{"formula": "TlAgRuF6", "sg": "C2", "xc": "r2SCAN", "energy above the convex hull [meV per atom]": 29, "atomization energy per atom [eV per atom]": 3.68, "mass per unit volume [g cm⁻³]": 5.37, "ΔEf with SOC [eV per atom]": -1.817}
{"formula": "Ra3UO6", "sg": "P21/c", "xc": "r2SCAN", "energy above the convex hull [meV per atom]": 0.0, "atomization energy per atom [eV per atom]": 5.86, "mass per unit volume [g cm⁻³]": 8.50, "ΔEf with SOC [eV per atom]": -3.200}
{"formula": "Rb3Ce2YS6", "sg": "C2/m", "xc": "r²SCAN+rVV10", "energy above the convex hull [meV per atom]": 4, "atomization energy per atom [eV per atom]": 4.97, "mass per unit volume [g cm⁻³]": 3.94}
{"formula": "Ce4N2Se3", "sg": "Pnma", "xc": "r2SCAN", "energy above the convex hull [meV per atom]": 0.0, "atomization energy per atom [eV per atom]": 5.75, "mass per unit volume [g cm⁻³]": 6.26}